[r2SCAN meta-GGA] Hf2N2S (P-3m1): CV at 50 K = 19.0 J/(mol K), CV at 100 K = 48.0 J/(mol K), CV at 200 K = 80.0 J/(mol K), CV at 298 K = 97.5 J/(mol K), CV at 600 K = 116.0 J/(mol K), CV at 1000 K = 121.5 J/(mol K)
[r2SCAN+rVV10] ordered Sr0.25Ca0.75Se (Cmmm): CV at 50 K = 16.2 J/(mol K), CV at 100 K = 34.8 J/(mol K), CV at 200 K = 45.2 J/(mol K), CV at 298 K = 47.8 J/(mol K), CV at 600 K = 49.4 J/(mol K), CV at 1000 K = 49.6 J/(mol K)
[r2SCAN meta-GGA] rhombohedral strontium monouranate (SrUO4): CV at 50 K = 19.8 J/(mol K), CV at 100 K = 52.2 J/(mol K), CV at 200 K = 97.2 J/(mol K), CV at 298 K = 120.0 J/(mol K), CV at 600 K = 141.0 J/(mol K), CV at 1000 K = 146.4 J/(mol K) [experimental value: heat capacity 130.62 J/(mol K) (α (rhombohedral), 298.15 K, low-temperature calorimetry)]
[r2SCAN meta-GGA] cobalt arsenide sulfide (CoAsS) (Pmn2_1): CV at 50 K = 6.3 J/(mol K), CV at 100 K = 27.6 J/(mol K), CV at 200 K = 54.9 J/(mol K), CV at 298 K = 64.8 J/(mol K), CV at 600 K = 72.0 J/(mol K), CV at 1000 K = 73.8 J/(mol K) [experimental value: CoAsS (Pca21): heat capacity 68.7 J/(mol K) (283 to 373 K, mean over range)]